Simulation summary

PRuSc₂ (space group Amm2) was studied in LDA, where its unit cell volume (8 atoms) equals 132.9 Å³ and its volume per atom equals 16.62 Å³.